Calculated properties

| Crystal | Space group | Theory | Ω(¹³C) [ppm] |
|---|---|---|---|
| dipotassium oxalate (K<sub>2</sub>C<sub>2</sub>O<sub>4</sub>) | Pbam, No. 55 | an NMR calculation (GIPAW in r²SCAN-L) | 125.8 |